{"compound": "RbLiTe", "space_group": "P6̄m2", "method": "PET-OMat-S+D3(BJ) (machine-learned potential)", "volume of the unit cell [Å³]": 98.38, "number of atoms in the cell": 3, "volume per atom [Å³]": 32.79}
{"compound": "FePuF₆", "space_group": "P1̄", "method": "r²SCAN+U", "cell volume [Å³]": 122.3, "number of atoms in the cell": 8, "volume per atom [Å³]": 15.29}
{"compound": "HfMoS₃Te", "space_group": "P3m1", "method": "r²SCAN+rVV10", "cell volume (6 atoms) [Å³]": 132.7}
{"compound": "antifluorite Na₂O", "method": "r²SCAN", "unit cell volume [Å³]": 165.5, "number of atoms in the cell": 12}
{"compound": "Sn3Sb2Se6", "space_group": "P-31m", "method": "PET-MAD-S 1.6 (machine-learned potential)", "unit-cell volume (11 atoms) [Å³]": 316.9, "volume per atom [Å³]": 28.81}
{"compound": "Sc₂NiGaO₆", "space_group": "R3", "method": "GGA-PBEsol", "unit cell volume (hexagonal axes, Z = 3) [Å³]": 309.6}
{"compound": "FeGe₂", "space_group": "I4/mcm", "method": "revPBE+D3", "unit cell volume [Å³]": 164.2, "number of atoms in the cell": 12, "volume per atom [Å³]": 13.68}
{"compound": "NbRu₃RhAl₃", "space_group": "Amm2", "method": "GGA-PBEsol", "cell volume [Å³]": 220.2, "number of atoms in the cell": 16}
{"compound": "Ba₃La", "space_group": "P4/mmm", "method": "GGA-PBEsol", "conventional cell volume (Z = 1) [Å³]": 200.0}
{"compound": "LiVOS", "space_group": "P3m1", "method": "GGA-PBEsol", "cell volume [Å³]": 44.04, "number of atoms in the cell": 4}
{"compound": "Au3Ag2In2Sn2", "space_group": "Imm2", "method": "GGA-PBE", "unit-cell volume [Å³]": 427.0, "number of formula units Z": 2, "volume per atom [Å³]": 23.72}
{"compound": "FePtNi", "space_group": "P3m1", "method": "GGA-PBEsol", "volume of the conventional unit cell (3 atoms) [Å³]": 37.80, "volume per atom [Å³]": 12.60}
{"compound": "MgTl2SiSe4", "space_group": "I-42m", "method": "GGA-PBEsol", "volume of the unit cell (Z = 2) [Å³]": 409.6}
{"compound": "Rh₃Zn₂Sb", "space_group": "P3̄m1", "method": "DFT-LDA", "cell volume V (6 atoms) [Å³]": 84.22, "volume per atom [Å³]": 14.04}
{"compound": "Ge₅SnN₈", "space_group": "Pm", "method": "GGA-PBE", "conventional cell volume [Å³]": 188.9, "number of atoms in the cell": 14}
{"compound": "YHfSbO₆", "space_group": "P312", "method": "r²SCAN", "cell volume [Å³]": 119.0, "number of formula units Z": 1, "volume per atom [Å³]": 13.22}
{"compound": "CoNiGa₂Ge", "space_group": "P3m1", "method": "r²SCAN", "cell volume V [Å³]": 67.20, "number of atoms in the cell": 5}
{"compound": "Li₂CuSb", "space_group": "P6₃/mmc", "method": "r²SCAN", "volume of the unit cell (Z = 2) [Å³]": 144.4}
{"compound": "Ga₃SbAs₂", "space_group": "P4₂/mmc", "method": "r²SCAN+rVV10", "cell volume V (Z = 2) [Å³]": 295.1}
{"compound": "ZnInGaS₄", "space_group": "I4̄", "method": "r²SCAN", "cell volume [Å³]": 319.1, "number of formula units Z": 2}
{"compound": "Nb₃VS₈", "space_group": "P6̄m2", "method": "rVV10", "conventional cell volume [Å³]": 232.2, "number of formula units Z": 1, "volume per atom [Å³]": 19.35}
{"compound": "B₆P₃NSb₂", "space_group": "P3m1", "method": "LAK", "cell volume (12 atoms) [Å³]": 158.9}
{"compound": "Tc₂P₃", "space_group": "C2/m", "method": "MACE-MPA-0 (machine-learned potential)", "unit-cell volume (20 atoms) [Å³]": 283.9}
{"compound": "LaCoGa₄", "space_group": "Cmcm", "method": "r²SCAN", "volume of the unit cell [Å³]": 435.1, "number of formula units Z": 4}
{"compound": "CoZn", "space_group": "Pmmn", "method": "HSE", "remark": "doubtful: it relaxed to a cell whose proportions differ from the given one's by over 8%", "cell volume (Z = 2) [Å³]": 52.76}
{"compound": "Rb₂CrSnF₆", "space_group": "C2/m", "method": "r²SCAN+U", "unit-cell volume (Z = 2) [Å³]": 352.8}
{"compound": "CsMnVO₄", "space_group": "P1", "method": "r²SCAN+U", "volume of the conventional unit cell [Å³]": 440.2, "number of formula units Z": 3}
{"compound": "PtTiGeSi", "space_group": "P4mm", "method": "GGA-PBEsol", "unit-cell volume (4 atoms) [Å³]": 60.07}
{"compound": "SrAu₆Ga₂", "space_group": "C2/m", "method": "r²SCAN", "unit-cell volume (Z = 2) [Å³]": 373.1}
{"compound": "Rb₂Pb₂Si₂O₇", "space_group": "P3̄m1", "method": "r²SCAN", "volume of the conventional unit cell [Å³]": 223.9, "number of formula units Z": 1, "volume per atom [Å³]": 17.22}
{"compound": "Sc₃Al₂N₅", "space_group": "C2/m", "method": "MACE-MPA-0 (machine-learned potential)", "cell volume V [Å³]": 206.7, "number of formula units Z": 2, "volume per atom [Å³]": 10.33}
{"compound": "Cs₂LiScBr₆", "space_group": "P6̄m2", "method": "r²SCAN+rVV10", "unit cell volume (Z = 2) [Å³]": 647.2}